First-principles data

[HSE06] cubic VBaO₃: total spin moment = 1.00 μB/formula unit